Calculated properties

r²SCAN predicts that K2Pb(OH)6 (R-3) has a ΔE_hull of 0.0 meV/atom, a cohesion energy of 3.64 eV atom⁻¹, a theoretical density of 3.94 g cm⁻³ and an E_form (SOC) of -1.249 eV atom⁻¹.

r²SCAN predicts that Ca3MgO4 (No. 47) has an electron band mass of 0.67 m_0.

r²SCAN predicts that In15SnO24 (No. 5) has an elastic constant C11 of 251 GPa, an elastic constant C12 of 126 GPa, an elastic constant C13 of 126 GPa, an elastic constant C22 of 246 GPa, an elastic constant C23 of 126 GPa and an elastic constant C33 of 249 GPa.

r2SCAN+rVV10 gives a-Si0.69Al0.2Zr0.11O1.9 (remark: a learned potential made the glass) a density (d) of 2.633 g cm⁻³, a modulus of elasticity in tension of 77.4 GPa, an average cation CN of 4.17, an average bond length of 1.707 Å and a formation energy per atom of -3.05 eV atom⁻¹.